LAK gives Ta2CuCS2 (P3m1, no. 156) an electronic density of states near the Fermi level (within about 0.2 eV) of 0.208 states/eV per atom.

DFT-LDA gives ZrNb3Ru (R3m, no. 160) an electronic density of states near the Fermi level (within about 0.2 eV) of 0.914 states/eV per atom.

GGA-PBEsol predicts that Y3Au2Ge4 (C2/m, no. 12) has an electronic density of states near the Fermi level (within about 0.2 eV) of 0.362 states/eV per atom.

rMS-RPBEl predicts that W2Ag2CuAl3 (P4mm) has an electronic density of states near the Fermi level (within about 0.2 eV) of 0.550 states/eV per atom.

GGA-PBEsol gives ErCoAg (Imma, no. 74) an electronic density of states near the Fermi level (within about 0.2 eV) of 2.480 states/eV per atom, a near-EF spin polarization of -81.26 % and a largest single-site spin moment (m_max) of 2.413 μB.

r2SCAN meta-GGA predicts that Co4Ni (Immm, no. 71) ((100) in-plane biaxial strain of +1.2%) has an electronic density of states near the Fermi level (within about 0.2 eV) of 0.871 states/eV per atom, a near-EF spin polarization of -68.29 %, a largest single-site spin moment (m_max) of 1.984 μB, an elastic strain energy of 4.182 meV per atom and a direction-averaged in-plane stress σip (positive for tension) of 5.160 GPa.

r2SCAN meta-GGA predicts that PdCo3SiGe3 (Cm, no. 8) (under biaxial strain of -2.4% in the (100) plane, other dimensions fixed) has an electronic density of states near the Fermi level (within about 0.2 eV) of 0.461 states/eV per atom and a direction-averaged in-plane stress σip (positive for tension) of -10.02 GPa.

r2SCAN meta-GGA predicts that the Hf5Rh4Cu (110) surface (P4/mmm, no. 123) (t_film = 4.6 Å) (remark: doubtful) has an electronic density of states near the Fermi level (within about 0.2 eV) of 0.691 states/eV per atom.

r2SCAN meta-GGA predicts that HfNb2MoC4 (C2/m, no. 12) (+0.75% axial strain in the [001] direction) has an electronic density of states near the Fermi level (within about 0.2 eV) of 0.406 states/eV per atom, an elastic strain energy of 0.713 meV per atom and a uniaxial stress (+ tensile, − compressive) of 2.829 GPa.

HSE06 hybrid DFT predicts that a film, in (001) orientation, of Cr2TeO6 (≈9 Å thick, O → Se substitution at the outermost O sites) has an electronic density of states near the Fermi level (within about 0.2 eV) of 0.155 states/eV per atom, a near-EF spin polarization of 64.97 % and a largest single-site spin moment (m_max) of 2.602 μB.

r2SCAN meta-GGA predicts that Ti2VS2Se4 (P3m1, no. 156) has an electronic density of states near the Fermi level (within about 0.2 eV) of 0.133 states/eV per atom, a near-EF spin polarization of 47.17 % and a largest single-site spin moment (m_max) of 1.195 μB.

GGA-PBEsol gives a (100) slab of indium antimony telluride (In3SbTe2) (Immm, no. 71) (t_film = 6.5 Å) an electronic density of states near the Fermi level (within about 0.2 eV) of 0.525 states/eV per atom.

GGA-PBEsol gives VRh (Cmmm, no. 65) (+1.6% axial strain in the [001] direction) an electronic density of states near the Fermi level (within about 0.2 eV) of 0.822 states/eV per atom, an avg. Fermi velocity vF of 2.611 10⁵ m/s, an elastic strain energy of 3.394 meV per atom and a uniaxial stress (+ tensile, − compressive) of 5.102 GPa.

HSE06 hybrid DFT predicts that Cu7Cd (Fm-3m, no. 225) (10 GPa) has an electronic density of states near the Fermi level (within about 0.2 eV) of 0.221 states/eV per atom.

GGA-PBEsol predicts that Y6InBiO2 (Fm-3m, no. 225) (-0.5% axial strain in the [110] direction) has an electronic density of states near the Fermi level (within about 0.2 eV) of 0.887 states/eV per atom, an elastic strain energy of 0.146 meV per atom and a uniaxial stress (+ tensile, − compressive) of -0.468 GPa.

DFT-LDA gives YLaIrZn (F-43m) an electronic density of states near the Fermi level (within about 0.2 eV) of 0.573 states/eV per atom and an avg. Fermi velocity vF of 5.507 10⁵ m/s.

r²SCAN+SOC gives Ag2CuSbS4 (I-42m, no. 121) an electronic density of states near the Fermi level (within about 0.2 eV) of 0.056 states/eV per atom.

HSE12s+SOC gives Ti2Se (P4/nmm, no. 129) (in the Zr2Se lattice) an electronic density of states near the Fermi level (within about 0.2 eV) of 0.248 states/eV per atom.

BEEF-vdW gives the Sc7Ge2Te2 (010) surface (Imm2, no. 44) (t_film = 13.7 Å) an electronic density of states near the Fermi level (within about 0.2 eV) of 1.165 states/eV per atom.

TASK predicts that Ir5Ru (P4/mmm, no. 123) has an electronic density of states near the Fermi level (within about 0.2 eV) of 0.874 states/eV per atom.

TM predicts that Mg2LaZn2 (I4/mmm, no. 139) ((110) in-plane biaxial strain of -2%) has an electronic density of states near the Fermi level (within about 0.2 eV) of 0.846 states/eV per atom, an elastic strain energy of 6.792 meV per atom and a direction-averaged in-plane stress σip (positive for tension) of -2.160 GPa.

HISS gives Ti3Co2Ir3 (P-62m) (-2.4% uniaxial strain along [0001]) an electronic density of states near the Fermi level (within about 0.2 eV) of 0.660 states/eV per atom, an elastic strain energy of 8.537 meV per atom and a uniaxial stress (+ tensile, − compressive) of -8.825 GPa.

GGA-PBEsol gives CrB-type NbB (Cmcm) (+3% shear strain between [001] and [010]) an electronic density of states near the Fermi level (within about 0.2 eV) of 0.237 states/eV per atom, an avg. Fermi velocity vF of 5.980 10⁵ m/s, an elastic strain energy of 6.380 meV per atom and a shear stress component of 6.034 GPa.

DFT-LDA gives L10 AuCu an electronic density of states near the Fermi level (within about 0.2 eV) of 0.263 states/eV per atom and an avg. Fermi velocity vF of 10.92 10⁵ m/s.